Calculated properties

## Dy3Fe2Si3 (Cmcm)
DFT (r2SCAN) results
cell volume V (Z = 4): 598.4 Å³
volume per atom: 18.70 Å³